First-principles data

Formula  Space group  Case  Theory  Result
ordered Ba0.5Sr0.5NpO3  Cmmm, no. 65  237Np Mössbauer spectrum  r2SCAN  isomer shift at Np nuclei (NpAl2 standard) -10 mm/s
NpCuLiO4  Imma, no. 74  237Np Mössbauer spectrum  r2SCAN  isomer shift at Np nuclei (NpAl2 standard) -46 mm/s
Np2CuLi3Se6  C2/m, no. 12  237Np Mössbauer spectrum  r2SCAN  isomer shift at Np nuclei (NpAl2 standard) 0.00 mm/s
NpFeI6  P-31m, no. 162  237Np Mössbauer spectrum  r2SCAN+rVV10  isomer shift at Np nuclei (NpAl2 standard) 4 mm/s
NpPb2K3Se6  C2/m, no. 12  237Np Mössbauer spectrum  r2SCAN+rVV10  isomer shift at Np nuclei (NpAl2 standard) -5 mm/s
Rh2FeNp  P4/mmm, no. 123  237Np Mössbauer spectrum  r2SCAN  isomer shift at Np nuclei (NpAl2 standard) -36 mm/s
Np3LiRb2O12  R-3m, no. 166  237Np Mössbauer spectrum  r2SCAN  isomer shift at Np nuclei (NpAl2 standard) -80 mm/s; e²qQ for Np 230.81 mm/s; zz component of the Np electric-field-gradient tensor in its principal axis system 118 ×10²¹ V/m²; EFG asymmetry parameter η at the Np site 0.19
Li3RhNp2Se6  C2/m  237Np Mössbauer spectrum  r2SCAN  isomer shift at Np nuclei (NpAl2 standard) 19 mm/s